Calculated properties

With HSE06 with independent particles, at 589 nm, we obtain for Mg2GeS4 (space group Pnma) (wavelength: 589) a refractive index n at 589 nm from the HSE06 band structure (below the direct band gap) of 2.30 and a HSE06 birefringence at 589 nm (if below the direct band gap) of 0.115.